DFT results

Fe4TeSe3 (space group Amm2) by r2SCAN+rVV10 → exfoliation energy 19.7 meV Å⁻², energy of exfoliation 76 meV/atom, vacuum potential jump across the isolated layer 0.24 eV, overall nucleus-to-nucleus thickness of the 2D sheet 3.14 Å
Hg2BrF (space group Cm) by r2SCAN+rVV10 → exfoliation energy 22.2 meV Å⁻², energy of exfoliation 130 meV/atom, vacuum potential jump across the isolated layer 0.31 eV
AcHBrCl (space group R3m) by r2SCAN+rVV10 → exfoliation energy 11.5 meV Å⁻², energy of exfoliation 45 meV/atom, vacuum potential jump across the isolated layer 0.19 eV
niobium(IV) selenide (space group P-62c) by r2SCAN+rVV10 → exfoliation energy 18.1 meV Å⁻²
Ba8Rh3Pd (space group R-3m) by r2SCAN+rVV10 → exfoliation energy 27.6 meV Å⁻², energy of exfoliation 163 meV/atom, single-layer electronic density of states at the Fermi energy 0.57 per eV per atom, single-layer work function Φ 2.27 eV, overall nucleus-to-nucleus thickness of the 2D sheet 3.24 Å
SiSeS (space group P2_1/c) by r2SCAN+rVV10 → exfoliation energy 13.1 meV Å⁻²
TlIn2Sn2Cl7 (space group C2/m) by r2SCAN+rVV10 → exfoliation energy 15.3 meV Å⁻², energy of exfoliation 112 meV/atom, interlayer binding energy without relaxation of the isolated layer 19.1 meV Å⁻²
Tl2Bi2SnO6 (space group P-3) by r2SCAN+rVV10 → exfoliation energy 20.4 meV Å⁻², energy of exfoliation 54 meV/atom, ionization potential of the 2D sheet 5.40 eV
BiSb3Te6 (space group R-3m) by r2SCAN+rVV10 → exfoliation energy 20.0 meV Å⁻²
Ta13S27 (space group R3) by r2SCAN+rVV10 → exfoliation energy 13.9 meV Å⁻²
BaNiCl5 (space group Immm) by r2SCAN+U+rVV10 → exfoliation energy 16.1 meV Å⁻², energy of exfoliation 74 meV/atom, ionization potential of the 2D sheet 7.51 eV, monolayer electron affinity χ 7.03 eV
Sr2CuZn (space group R3m) by r2SCAN+rVV10 → exfoliation energy 42.1 meV Å⁻², energy of exfoliation 172 meV/atom, single-layer electronic density of states at the Fermi energy 0.73 per eV per atom, single-layer work function Φ 2.95 eV, overall nucleus-to-nucleus thickness of the 2D sheet 4.01 Å
HgAs2 (space group C2/m) by r2SCAN+rVV10 → exfoliation energy 25.7 meV Å⁻², energy of exfoliation 169 meV/atom, E_exf (lower-energy stacking) 31.6 meV Å⁻²
PtSe2F (space group P-1) by r2SCAN+rVV10 → exfoliation energy 24.0 meV Å⁻², energy of exfoliation 74 meV/atom, ionization potential of the 2D sheet 6.71 eV
PtTeSe (space group P3m1) by r2SCAN+rVV10 → exfoliation energy 28.0 meV Å⁻², energy of exfoliation 123 meV/atom, vacuum potential jump across the isolated layer 0.88 eV, overall nucleus-to-nucleus thickness of the 2D sheet 2.73 Å
WTe2 (space group R3m) by r2SCAN+rVV10 → exfoliation energy 21.9 meV Å⁻², energy of exfoliation 79 meV/atom, ionization potential of the 2D sheet 4.89 eV, monolayer electron affinity χ 3.72 eV
SmSI (space group R-3m) by r2SCAN+rVV10 (remark: 4f levels left out) → exfoliation energy 12.1 meV Å⁻², energy of exfoliation 36 meV/atom, ionization potential of the 2D sheet 6.63 eV, monolayer electron affinity χ 3.70 eV
Co4(TeO6)(TeO3) (space group P-3) by r2SCAN+U+rVV10 → exfoliation energy 20.4 meV Å⁻²
GaCr8Te16 (space group P3m1) by r2SCAN+rVV10 → exfoliation energy 27.4 meV Å⁻², non-dispersion part of the exfoliation energy 9.7 meV Å⁻²
Ta2Mo2O11 (space group R-3m) by r2SCAN+D4 → exfoliation energy 28.5 meV Å⁻²
α-MoO3 (space group Pnma) by r2SCAN+D4 → exfoliation energy 20.62 meV Å⁻²
USb2O6 (space group C2/m) by r2SCAN+D4 → exfoliation energy 32.4 meV Å⁻²
calcium tetrahydroxyborate (space group P-1) by r2SCAN+rVV10 → exfoliation energy 53.1 meV Å⁻², energy of exfoliation 65 meV/atom, interlayer binding energy without relaxation of the isolated layer 69.4 meV Å⁻², ionization potential of the 2D sheet 6.61 eV
Nb3WSe8 (space group Cm) by r2SCAN+rVV10 → exfoliation energy 23.6 meV Å⁻², energy of exfoliation 80 meV/atom, single-layer work function Φ 5.60 eV, net magnetic moment of the monolayer 1 μB per formula unit
NbS2 (space group P-6m2) by r2SCAN+rVV10 → exfoliation energy 22.9 meV Å⁻², energy of exfoliation 74 meV/atom, single-layer electronic density of states at the Fermi energy 0.51 per eV per atom, single-layer work function Φ 6.02 eV, net magnetic moment of the monolayer 0.87 μB per formula unit
In2VTe4 (space group P-3m1) by r2SCAN+rVV10 → exfoliation energy 15.47 meV Å⁻²
germanium monophosphide (space group P-3m1) by r2SCAN+rVV10 → exfoliation energy 16.9 meV Å⁻², energy of exfoliation 48 meV/atom, E_exf (lower-energy stacking) 18.1 meV Å⁻², ionization potential of the 2D sheet 6.02 eV
NaSbF4 (space group P21/c) by r2SCAN+rVV10 → exfoliation energy 26.7 meV Å⁻², energy of exfoliation 50 meV/atom, interlayer binding energy without relaxation of the isolated layer 32.4 meV Å⁻²
C9H6N3O7Tb (space group P-1) by r2SCAN+rVV10 (remark: 4f levels left out) → exfoliation energy 43.4 meV Å⁻², energy of exfoliation 44 meV/atom, ionization potential of the 2D sheet 5.64 eV, monolayer electron affinity χ 3.13 eV
OsOBr2 (space group Immm) by r2SCAN+rVV10 → exfoliation energy 19.1 meV Å⁻², energy of exfoliation 67 meV/atom, ionization potential of the 2D sheet 5.10 eV, monolayer electron affinity χ 4.57 eV
MnPdTe4 (space group C2/m) by r2SCAN+rVV10 → exfoliation energy 29.5 meV Å⁻²
NaMnCl4 (space group C2/c) by r2SCAN+U+rVV10 → exfoliation energy 11.3 meV Å⁻², energy of exfoliation 47 meV/atom, ionization potential of the 2D sheet 8.16 eV, monolayer electron affinity χ 6.50 eV, overall nucleus-to-nucleus thickness of the 2D sheet 2.79 Å